First-principles data

GeSiCSn (space group P3m1)
functional: MACE-MPA-0 (machine-learned potential)
volume of the conventional unit cell: 226.0 Å³
number of atoms in the cell: 12
volume per atom: 18.83 Å³

CaTe2O5 (space group P21/c)
functional: B3LYP
volume of the unit cell (32 atoms): 594.9 Å³

Zn3Hg2Te5 (space group R3m)
functional: HSE
conventional cell volume (hexagonal axes): 944.7 Å³
number of atoms in the cell: 30
volume per atom: 31.49 Å³

CoBaOSe (space group Cmcm)
functional: GGA-PBE
unit cell volume: 333.0 Å³
number of formula units Z: 4
volume per atom: 20.81 Å³

Ti2Mn2VNiAl2 (space group P-4m2)
functional: GGA-PBEsol
remark: doubtful
volume of the conventional unit cell (8 atoms): 104.1 Å³

Gd4C2OSe (space group R-3m)
functional: r²SCAN
unit-cell volume (hexagonal axes): 440.2 Å³
number of atoms in the cell: 24
volume per atom: 18.34 Å³

Ba2AlZrS5 (space group Cmc21)
functional: r²SCAN+rVV10
unit cell volume: 891.0 Å³
number of atoms in the cell: 36

VTaC (space group P3m1)
functional: GGA-PBEsol
conventional cell volume (Z = 1): 36.68 Å³
volume per atom: 12.23 Å³